orthorhombic SrCa$_2$Te$_3$ (space group Immm, No. 71); DFT-HSE06; unit cell volume (12 atoms): 409.8 Å³; volume per atom: 34.15 Å³
tetragonal indium monoxide (space group I4/mmm, No. 139); DFT-r2SCAN; volume of the conventional unit cell (Z = 4): 146.4 Å³
MgVSbO6 (space group Cm); DFT-r2SCAN; unit cell volume: 209.2 Å³; number of atoms in the cell: 18; volume per atom: 11.62 Å³
triclinic MgZnSi$_2$SbP$_3$ (space group P1, No. 1); DFT-r2SCAN; volume of the conventional unit cell: 174.6 Å³; number of formula units Z: 1